Within PBEsol, the (210) surface of NiTaP in Pnma (ISPIN = 1) is found to have a work function of 4.49 eV.